Simulation summary

crystal & symmetry & system & method & calculated band gap [eV] \\
\hline
SnSiO4 & P312 & +1.5% biaxial strain in the (0001) plane & SCAN+rVV10 & 2.6 \\
PbSrSSe & P4/mmm, no. 123 & - & r²SCAN0 & 2.3 \\
AlAg$_{3}$F$_{6}$ & Fm$\bar{3}$m, no. 225 & - & DFT (r2SCAN) & 0.5 \\
Al$_{2}$PAsO$_{8}$ & Cmmm, no. 65 & - & hybrid DFT (HSE06) & 4.0 \\